Simulation summary

## HfTi2Zn9 (R-3m, no. 166)
r2SCAN results
energy above the convex hull: 33 meV per atom
cohesive energy E_c: 2.62 eV per atom
D(E_F): 0.37 per eV per atom
band-structure Sommerfeld coefficient γ_band: 10.6 mJ/(mol K²)
ρ_calc: 8.00 g/cc
formation enthalpy with spin-orbit coupling: -0.207 eV per atom